| formula | symmetry | functional | result |
|---|---|---|---|
| PaKCsBr6 | No. 163 | r2SCAN+rVV10 | magnetic polarization J 0.030 T |
| CrSrN3 | No. 63 | r²SCAN | magnetic polarization J 0.17 T; DOS spin polarization at E_F 69 % |
| Cu2Ir3RuB3 | No. 38 | r²SCAN | magnetic polarization J 0.019 T; DOS spin polarization at E_F -7 % |
| Cu2EuLiF8 | No. 97 | r2SCAN+U | magnetic polarization J 0.65 T |
| UP2O7 | No. 1 | r2SCAN+U | magnetic polarization J 0.070 T |
| VNb4S8 | No. 194 | r²SCAN | magnetic polarization J 0.091 T; DOS spin polarization at E_F 11 % |
| Li4CuMn3P4O16 | No. 6 | r2SCAN+U | magnetic polarization J 0.16 T |